First-principles data

TeS2 in P63/mmc / r2SCAN50 (remark: doubtful: it includes the strain energy of another functional's geometry) / energy relative to the P212121 phase 442.6 meV atom⁻¹
Pb8Te in I4/mmm / r2SCAN+SOC / mean density of states in a window of roughly ±0.2 eV centred on EF 0.563 states/eV per atom
HfSSe in Cm, no. 8, ultrathin sheet, 1-layer slab / rVV10 / E_vac − E_CBM 5.1 eV
Pb₄H₆Cl₁₀Si₄ in P1̄, no. 2, -3.6% uniaxial deformation along [100], cell otherwise fixed / rVV10 / CBM effective mass 0.75 m_e
CaNiIn₅ in P4/mmm, no. 123, (112) surface plane, 2 In termination above CaNiIn / DFT-r2SCAN / outward relaxation of surface In atoms relative to the slab center 0.15 angstrom
YAgZn₃ in Cmcm, no. 63 / DFT-r2SCAN / C44 40.7 GPa / C55 3.9 GPa / C66 10.6 GPa
trigonal Ti₂O (011̄1)/cubic ZnS (110) / r2SCAN+rVV10 (remark: this method failed a lab check: work of separation) / work of separation (WoS) 1.64 J/m²
CuHg₂AlTe₄ in Pmn2₁, no. 31, -2% uniaxial deformation along [100] / DFT-r2SCAN / lattice parameter along the a axis 8.650 angstrom / b 7.781 angstrom / lattice parameter c 7.351 angstrom / ρ_calc 6.726 g/cm³ / ⟨dNN⟩ 2.650 angstrom / shortest Al–X distance (X in the first shell) 2.631 angstrom